Crystal, Symmetry, Case, Functional, Maximum first-shell bond length around indium [Å], Mean ε_trans [%]
InS, #58, "ε_[001] = +1.5%, uniaxial", HSE, 2.804, -0.541